DFT results

HfCoGe2 [P4/nmm, No. 129]
functional: r2SCAN meta-GGA
ΔH_f: -0.43 eV/atom

Cd6MgTe7 [R3m]
functional: SCAN
remark: doubtful: it includes the strain energy of another functional's geometry
ΔH_f: -0.55 eV/atom

WMoO6 [P21/c, No. 14]
functional: r2SCAN meta-GGA
ΔH_f: -2.12 eV/atom

Cu2GaAlO4 [Pbcn, No. 60]
functional: HSE06 hybrid DFT
ΔH_f: -1.80 eV/atom

AuPdIn [C2/m, No. 12]
functional: r2SCAN+SOC
ΔH_f: -0.39 eV/atom

NbMnIrAl [F-43m, No. 216]
functional: r2SCAN meta-GGA
ΔH_f: -0.54 eV/atom

Li6C3Cl2 [C2/m, No. 12]
functional: DFT (PBEsol)
ΔH_f: -0.63 eV/atom

BaTe4O9 [C2/c, No. 15]
functional: r2SCAN meta-GGA
ΔH_f: -1.46 eV/atom

inverse spinel magnesium gallium oxide [Imma, No. 74]
functional: r2SCAN meta-GGA
ΔH_f: -2.39 eV/atom

Cs2Au2TeSe [C2/m, No. 12], superlattice with 2/2 periodicity
functional: r2SCAN meta-GGA
ΔH_f: -0.85 eV/atom

Fr2KRhF6 [Fm-3m, No. 225]
functional: r2SCAN meta-GGA
ΔH_f: -2.63 eV/atom

Nb2MoZn6 [P63/mmc]
functional: r2SCAN meta-GGA
ΔH_f: -0.18 eV/atom

CaPbMo2O8 [I-4]
functional: DFT (PBEsol)
ΔH_f: -2.25 eV/atom

Ta4Nb4W [I4/mmm, No. 139]
functional: r2SCAN meta-GGA
ΔH_f: -0.03 eV/atom

InPS [C2/m, No. 12]
functional: HSE06+D3(BJ)
ΔH_f: -0.32 eV/atom

LaCuZn2Si [Imm2, No. 44]
functional: r2SCAN meta-GGA
ΔH_f: -0.48 eV/atom

Sr3Al2HfO9 [P-3m1, No. 164]
functional: r2SCAN meta-GGA
ΔH_f: -3.10 eV/atom

Y2Cu2Te [P-6m2, No. 187]
functional: PET-OMat-S (machine-learned potential)
ΔH_f: -0.71 eV/atom

ZrGaSi [P-6m2]
functional: HSE06 hybrid DFT
ΔH_f: -0.37 eV/atom

Sc4InN3 [P63/mmc, No. 194]
functional: r2SCAN meta-GGA
ΔH_f: -1.78 eV/atom

CsCu3S2 [C2/m]
functional: r2SCAN meta-GGA
ΔH_f: -0.59 eV/atom

CaAc2TcO6 [P21/c, No. 14]
functional: r2SCAN meta-GGA
ΔH_f: -3.07 eV/atom

TiTaFe4Sn2 [P4/mmm, No. 123]
functional: r2SCAN meta-GGA
ΔH_f: -0.07 eV/atom

KInAl2Cl8 [R-3, No. 148]
functional: r2SCAN+rVV10
ΔH_f: -1.83 eV/atom

Na2U2O7 [C2/m]
functional: r2SCAN+rVV10
ΔH_f: -3.03 eV/atom
measured: Na2U2O7 (phase not stated): formation enthalpy -3196.1 kJ/mol (298.15 K, solution calorimetry)

RuW5N6 [I4/mmm, No. 139]
functional: r2SCAN meta-GGA
ΔH_f: -0.34 eV/atom

Ta3GeC [Cmcm, No. 63]
functional: r2SCAN meta-GGA
ΔH_f: -0.57 eV/atom

Cs2RbBi2Ta3O12 [C2/m]
functional: r2SCAN+rVV10
ΔH_f: -2.44 eV/atom

Li6BiTe2 [P-3m1, No. 164]
functional: r2SCAN+D4
ΔH_f: -0.91 eV/atom

Be4PoSe3 [I-42m, No. 121]
functional: r2SCAN+rVV10
ΔH_f: -0.69 eV/atom

La2IrSn [P21/m]
functional: r2SCAN meta-GGA
ΔH_f: -0.83 eV/atom

Ga2SeO6 [P42/mnm]
functional: r2SCAN meta-GGA
ΔH_f: -1.37 eV/atom